[r2SCAN+rVV10] NbTiAg2S4 [P21/m]: volumetric mass density = 5.21 g/cm³, energy relative to the most stable decomposition products = 81 meV/atom, cohesive energy per atom = 4.75 eV atom⁻¹, total density of states (TDOS) at EF = 0.21 per eV per atom
[DFT-r2SCAN] Ge3Sn [P3m1]: volumetric mass density = 5.412 g/cm³, ⟨dNN⟩ = 2.529 Å, cell parameter a = 4.155 Å, c-axis length = 13.82 Å, average distance from the Sn site to its 4 nearest neighbors = 2.698 Å
[DFT-r2SCAN] ZrLi3NaSe4 [P-43m]: volumetric mass density = 2.997 g/cm³, ⟨dNN⟩ = 2.607 Å, cell parameter a = 6.299 Å, average distance from the Li site to its 4 nearest neighbors = 2.662 Å
[DFT-r2SCAN] Sn2MgO3 [P3m1]: volumetric mass density = 4.613 g/cm³, ⟨dNN⟩ = 2.095 Å, cell parameter a = 3.359 Å, average distance from the Sn site to its 4 nearest neighbors = 2.456 Å
[DFT-r2SCAN] WRhLaO6 [P21/c], no spin: volumetric mass density = 7.61 g/cm³, cohesive energy per atom = 6.23 eV atom⁻¹
[DFT-r2SCAN] Sn2CuMgSb4 [I-4]: volumetric mass density = 5.260 g/cm³, ⟨dNN⟩ = 2.685 Å, cell parameter a = 6.372 Å, c-axis length = 37.90 Å, average distance from the Cu site to its 4 nearest neighbors = 2.552 Å
[DFT-r2SCAN] MoBa3OSe4 [P-1]: volumetric mass density = 5.03 g/cm³, energy relative to the most stable decomposition products = 79 meV/atom, cohesive energy per atom = 4.74 eV atom⁻¹, total density of states (TDOS) at EF = 0.06 per eV per atom
[DFT-r2SCAN] BiNa2SbS4 [P-1]: volumetric mass density = 4.40 g/cm³, cohesive energy per atom = 3.16 eV atom⁻¹
[r2SCAN+rVV10] CdTe [P6422]: volumetric mass density = 6.47 g/cm³, energy relative to the most stable decomposition products = 72 meV/atom, cohesive energy per atom = 2.36 eV atom⁻¹ [lab value: CdTe (F-43m): density 5.85 g/cm³ (polycrystal, hot-pressed); CdTe (ZnS type, F-43m): cohesive energy 99 kcal/mol (atomization enthalpy at 298 K, thermochemical cycle)]
[r2SCAN+rVV10] ZrYAsS5 [P21/c], no spin: volumetric mass density = 4.15 g/cm³, cohesive energy per atom = 5.07 eV atom⁻¹
[DFT-r2SCAN] CuPdMg [P3m1]: volumetric mass density = 7.48 g/cm³, energy relative to the most stable decomposition products = 108 meV/atom, cohesive energy per atom = 3.61 eV atom⁻¹, total density of states (TDOS) at EF = 0.31 per eV per atom
[DFT-r2SCAN] amorphous Ni-Zr-Si (25 at.% Zr and 13 at.% Si, balance Ni) (remark: a learned potential made the glass): gravimetric density = 7.713 g/cm³, formation energy per atom (E_form) = -0.449 eV atom⁻¹
[DFT-r2SCAN] Co3Ge [P63/mmc]: volumetric mass density = 9.174 g/cm³, ⟨dNN⟩ = 2.504 Å, cell parameter a = 5.017 Å, c-axis length = 4.143 Å, average distance from the Co site to its 12 nearest neighbors = 2.518 Å
[DFT-r2SCAN] PtAgKF6 [P312]: volumetric mass density = 4.819 g/cm³, ⟨dNN⟩ = 2.087 Å, cell parameter a = 6.010 Å, c-axis length = 5.025 Å, average distance from the K site to its 6 nearest neighbors = 2.652 Å
[DFT-r2SCAN] Cu2TaAg [P-6m2]: volumetric mass density = 11.53 g/cm³, ⟨dNN⟩ = 2.746 Å, cell parameter a = 2.787 Å, c-axis length = 8.904 Å, average distance from the Ag site to its 12 nearest neighbors = 2.768 Å
[DFT-r2SCAN] Al3AuSr [I4mm]: volumetric mass density = 5.67 g/cm³, energy relative to the most stable decomposition products = -28 meV/atom, cohesive energy per atom = 3.74 eV atom⁻¹, total density of states (TDOS) at EF = 0.35 per eV per atom
[DFT-PBEsol] Au4NpLaGe4 [Cmmm]: volumetric mass density = 12.34 g/cm³, ⟨dNN⟩ = 2.644 Å, cell parameter a = 6.115 Å, b-axis lattice constant = 10.43 Å, c-axis length = 6.135 Å, mean nearest-neighbour (NN) distance of neptunium for a coordination number of 16 = 3.334 Å
[rVV10] CdZnI3Br [P1]: volumetric mass density = 4.668 g/cm³, ⟨dNN⟩ = 2.619 Å, cell parameter a = 5.678 Å, b-axis lattice constant = 6.859 Å, c-axis length = 7.265 Å, average distance from the Cd site to its 4 nearest neighbors = 2.809 Å
[r2SCAN+rVV10] ErGeH [Cmcm]: volumetric mass density = 9.05 g/cm³, energy relative to the most stable decomposition products = -35 meV/atom, total density of states (TDOS) at EF = 0.17 per eV per atom
[r2SCAN+rVV10] AgS2O6F2 [P21/c]: volumetric mass density = 3.24 g/cm³, energy relative to the most stable decomposition products = -16 meV/atom, cohesive energy per atom = 3.91 eV atom⁻¹
[DFT-r2SCAN] BaCd4La [F-43m]: volumetric mass density = 7.192 g/cm³, ⟨dNN⟩ = 3.256 Å, cell parameter a = 8.752 Å, average distance from the Cd site to its 6 nearest neighbors = 3.094 Å
[r2SCAN+rVV10] amorphous Si-Y-O (cation ratio Si:Y = 87:13) (remark: a learned potential made the glass): gravimetric density = 2.601 g/cm³, Young's modulus (Y) = 63.561 GPa, mean cationic coordination number ⟨CN⟩ = 4.200, bond length averaged over all bonds = 1.731 Å, formation energy per atom (E_form) = -3.049 eV atom⁻¹
[DFT-r2SCAN] NiFe3Na4As4 [P-42m]: volumetric mass density = 4.63 g/cm³, energy relative to the most stable decomposition products = 3 meV/atom, cohesive energy per atom = 3.28 eV atom⁻¹
[DFT-HSE06] Rb2PbF2I4 [I4/mmm]: volumetric mass density = 4.306 g/cm³, ⟨dNN⟩ = 2.865 Å, cell parameter a = 8.297 Å, c-axis length = 10.35 Å, average distance from the Rb site to its 12 nearest neighbors = 4.000 Å